DFT results

At2 Ba3 O2 in #12 / r2SCAN+rVV10 / volume 34 Å³ per atom
Au4 Bi1 Ga3 Sr2 in #115 / r²SCAN / Drude plasma energy ħΩ_p 4.81 eV / r.m.s. Fermi speed 6.66 ×10⁵ m/s / bulk resistivity × electron mean free path 15.1 ×10⁻¹⁶ Ω m² / lowest free-carrier plasma energy 3.45 eV / plasma frequency along the direction where it is highest 5.36 eV / product of bulk resistivity and mean free path (ρ$_{0λ}$) along the optimal axis 11.9 ×10⁻¹⁶ Ω m²
LaAl$_x$Sc$_{1-x}$O$_3$ (x = 0.5)/NaTa$_x$Sb$_{1-x}$O$_3$ (x = 0.5) interface, strained to LaAl$_{0.5}$Sc$_{0.5}$O$_3$ (001) / a dielectric-dependent hybrid+SOC / valence band offset ΔE$_v$ (positive if lower in NaTa$_{0.5}$Sb$_{0.5}$O$_3$) 0.481 eV / calculated energy gap of LaAl$_{0.5}$Sc$_{0.5}$O$_3$ 6.399 eV / calculated energy gap of NaTa$_{0.5}$Sb$_{0.5}$O$_3$ 5.165 eV
MAX-phase Ti$_2$GaN(0001) deposited on cubic ZnSe(111)A / r2SCAN+rVV10 (remark: this method failed a lab check: work of separation) / work of separation W$_{sep}$ 2.40 J/m^2
NiGa2GeO6 in C2/c / r2SCAN+U / electron density-of-states effective mass 0.29 m0 / conduction band effective density of states N$_c$ at room temperature 4e+18 cm^-3 / splitting between the lowest CB and the next like-spin CB 1.79 eV / effective mass (holes) 6.7 m0 / valence-band density-of-states effective mass 8.8 m0 / effective DOS N$_v$ (T = 300 K) 6.5e+20 cm^-3
C3H10ClNO3 in P212121 / r2SCAN+SOC / valence-band spin-splitting energy 8 meV / linear spin-splitting coefficient for holes 0.09 eV Å / CB spin splitting 0.00 meV
Be1 Cl4 In2 in #121 / r2SCAN+rVV10 / E$_{hull}$ 0.0 meV atom⁻¹ / cohesive energy of the solid 3.40 eV atom⁻¹ / density ρ 3.85 g cm⁻³
Ba2FeO3Br in P4/nmm / r2SCAN+U+rVV10 / 11 component of the elastic stiffness tensor in Voigt notation 123 GPa / 12 component of the elastic stiffness tensor in Voigt notation 74.1 GPa / 13 component of the elastic stiffness tensor in Voigt notation 36.9 GPa / 33 component of the elastic stiffness tensor in Voigt notation 55.8 GPa / 44 component of the elastic stiffness tensor in Voigt notation 33.8 GPa / 66 component of the elastic stiffness tensor in Voigt notation 77.3 GPa
Co1 I1 S1 in #12 / r2SCAN+rVV10 / formation enthalpy -0.3 eV atom⁻¹
Bi1 Cu1 O2 in #11, magnesium atom occupying a copper lattice site (Mg$_{Cu}$), optimal growth conditions for forming the defect / r2SCAN+rVV10 with HSE06 band edges / midgap formation energy 1.41 eV
HfZrCo2Zn in Imm2 / r²SCAN / softest optical mode frequency at q = 0 (negative if unstable) 129.0 1/cm
N3 Sc2 Ti1 in #139 / r2SCAN+rVV10, for the best-conducting or the mean polarisation / energy of the first plasmon for the polarisation of highest conductivity or averaged over polarisations 1.59 eV
Cd1 Te2 Zn1 in #8 / r2SCAN+rVV10 / electron band mass 0.12 m0
TiPdAu2 in Pmmn / r2SCAN+DMFT at 600 K with a fixed double counting / proportion of states on the magnetic ions at the poorer edge of the DMFT band gap, defined as 0 if the gap is absent or set by a broad band 0.00 %
Cu1 F6 Mg1 Rh1 in #102 / r²SCAN / highest thickness-shear piezoelectric coupling K² 5.6 % / maximum effective transverse piezoelectric stress constant of a clamped thin film 0.74 C/m2 / maximum thin-film energy harvesting figure of merit 4.2 GPa
Rh2O3(II)-type indium(III) oxide / HSE / calculated band gap 2.5 eV; vs measured: In2O3 (bixbyite, Ia-3): band gap = 2.9 eV (direct)
chalcostibite CuSbS2 in Pnma, Sn on Sb's site / r2SCAN+rVV10 with HSE06 band edges / (0/-) CTL above the VBM 0.02 eV / (0/-) CTL below the CBM 1.59 eV
La4SbTe3 in Cmmm / r2SCAN+rVV10 / rigidity modulus 29.1 GPa / E-modulus 75.1 GPa / Poisson's ratio 0.29 / density ρ 6.47 g cm⁻³ / bulk modulus of elasticity 59.6 GPa / Ranganathan–Ostoja-Starzewski anisotropy index 3.4
Co1 Ge1 S1 in #14 / HSE06+SOC / undoped electrical conductivity over relaxation time along the third principal axis at room temperature 0.0022 ×10¹⁸ per Ω m s / undoped electrical conductivity over relaxation time along the third principal axis at 600 K 0.26 ×10¹⁸ per Ω m s / undoped electrical conductivity over relaxation time along the third principal axis at 900 K 1.5 ×10¹⁸ per Ω m s
As6 Ca3 Hf2 Y1 in #12 / r²SCAN / formation enthalpy -1.4 eV atom⁻¹
Cu2 Si2 Th1 in #139 / r²SCAN / mean ε2 over 800–2500 nm (interband only, no Drude term) 28
Al2 Nb5 Sb1 in #140 / r²SCAN / Drude plasma energy ħΩ_p 2.50 eV / r.m.s. Fermi speed 3.82 ×10⁵ m/s / bulk resistivity × electron mean free path 32.0 ×10⁻¹⁶ Ω m² / lowest free-carrier plasma energy 2.50 eV / plasma frequency along the direction where it is highest 2.52 eV / product of bulk resistivity and mean free path (ρ$_{0λ}$) along the optimal axis 31.2 ×10⁻¹⁶ Ω m²
Ca in Im-3m / r²SCAN / density ρ 1.54 g cm⁻³ / signed distance to the hull of all other phases (positive above) 16 meV atom⁻¹ / electronic density of states at the Fermi level N(E$_F$) 1.51 per eV per atom; vs measured: density = 1.483 g/cm³ (bcc, 773 K, X-ray)
holmium titanate pyrochlore / r²SCAN / V$_{zz}$ at the Ti nucleus 4.70 ×10²¹ V/m² / electric field gradient asymmetry η at the titanium nucleus 0.00 / magnitude of e²qQ/h at the Ti site 28.1 MHz / maximum titanium nuclear quadrupole resonance (NQR) frequency 6.01 MHz